We ran r2SCAN+rVV10 on HgAs₂ (space group P2₁/c) and found that its nearest neighbours (As–As) is 2.43 Å and its nearest neighbours (Hg–As) is 2.55 Å. When Pd2AlSn (space group P4/mmm) is calculated with r2SCAN, the resistivity times mean free path along worst axis is 20.4 ×10⁻¹⁶ Ω m².